Simulation summary

Q: What does r2SCAN meta-GGA give for RhCuAg [P4/nmm]?
A: The resistivity times mean free path along worst axis is 15.3 ×10⁻¹⁶ Ω m².

Task: estimate the r²SCAN+rVV10 result for C7H5ClN2O2 [P-1].
Answer: field gradient Vzz (Cl) 37.7 ×10²¹ V/m², field gradient's asymmetry (Cl) 0.11, quadrupole coupling size (Cl) 74.4 MHz and highest NQR line (Cl) 37.3 MHz